Simulation summary

## CsRbAg2I4 (space group I222, no. 23)
r2SCAN+rVV10 results
Bader partial charge averaged over Cs sites: 0.80 e
Bader partial charge averaged over Rb sites: 0.84 e
Bader partial charge averaged over Ag sites: 0.28 e
Bader partial charge averaged over I sites: -0.55 e

## Pt5Cu (space group Cmmm, no. 65)
r2SCAN meta-GGA results
cell volume per atom: 15 A^3/atom

## film of CsAgO(100) [I4/m] on indium phosphide (110) [F-43m]
r2SCAN+rVV10 results
ideal work of separation: 0.589 J/m^2
minimum interfacial distance: 2.09 Å
interface dipole (ID): -2.68 eV

## GaNb4Te4Se4 (space group F-43m, no. 216)
HSE06 hybrid DFT results
computed band gap Eg: 0.8 eV

## HfSnS3 (space group Pnma, no. 62), N substituting for S (NS), growth environment most conducive to this defect, lattice site 4c (0.01, 0.25, 0.89)
r2SCAN+rVV10 with HSE06 band edges results
formation energy for EF in the middle of the band gap: 0.72 eV

## stibnite Sb2S3 (space group Pnma), +2% uniaxial strain along [001]
DFT-LDA results
remark: without LO-TO splitting
highest phonon wavenumber at q = 0 (without LO–TO splitting): 324 cm-1

## Pb3CdTe4 (space group Pmmm), +1% biaxial strain in the (001) plane
DFT (PBEsol) results
cell volume per atom: 32 A^3/atom

## CdInAsS (space group R3m, no. 160), Ni substituting for In (NiIn), at the defect's most favorable μ limit
r2SCAN+rVV10 with HSE06 band edges results
formation energy for EF in the middle of the band gap: 1.76 eV

## Zr5ZnSb3 (space group P6_3/mcm, no. 193)
r2SCAN meta-GGA results
thermal expansion coefficient along the a axis at 300 K: 8.5 10⁻⁶/K
αb (300 K): 8.5 10⁻⁶/K
coefficient of thermal expansion (CTE) in the c direction at 300 K: 10.6 10⁻⁶/K

## michenerite (BiPdTe), (100) face
r2SCAN meta-GGA results
E_surf: 0.5 J/m^2

## zincite (zinc oxide), pair made of Sn substituting for Zn and Sn substituting for Zn (SnZn–SnZn)
r2SCAN meta-GGA results
remark: Sn_Zn–Sn_Zn(+4) may not be converged
binding energy Eb ((Sn_Zn-Sn_Zn)[+4] from Sn_Zn[+2] + Sn_Zn[+2], positive if bound): -1.45 eV

## SrBi2HfS6 (space group R3, no. 146)
MACE-MPA-0 (machine-learned potential) results
bulk modulus: 52 GPa

## Ti3Ta deposited on amorphous hafnium silicate
r2SCAN with HSE06 band edges results
remark: a learned potential made the glass; doubtful
ΦBp: 4.625 eV

## La4PTe2Se (space group P2/m, no. 10)
r2SCAN+rVV10 results
N(EF): 0.45 per eV per atom

## Cs3KRu2O8 (space group P-3m1, no. 164)
r2SCAN meta-GGA results
electric field gradient Vzz at K: -1.30 ×10²¹ V/m²
asymmetry parameter of the electric field gradient at K: 0.01
absolute value of eQV_zz/h at the potassium nucleus: 1.89 MHz
highest pure quadrupole resonance frequency of potassium: 0.946 MHz
electric field gradient Vzz at Ru: 1.22 ×10²¹ V/m²
asymmetry parameter of the electric field gradient at Ru: 0.02

## MnCoGa (space group I4mm, no. 107), (100) face, 5.9 Å thin film
r2SCAN meta-GGA results
density of electronic states g(E) within roughly 0.2 eV on either side of the Fermi level: 0.378 states/eV per atom
electron spin polarization in an energy window around EF: 6.04 %
maximum local spin moment: 4.014 μB